Compound, Space group, Method, Unit cell volume (Z = 32) [Å³]
CaAl2S4, Fddd, DFT-HSE06, 4910